Simulation summary

Nd9Th [P4/m, tetragonal] by r²SCAN with the coupling to phonons => linear specific heat coefficient at the r2SCAN level 61.86 mJ/(mol K²)
Ti5VC5 [C2/m, monoclinic] by r²SCAN with the coupling to phonons => linear specific heat coefficient at the r2SCAN level 13.12 mJ/(mol K²)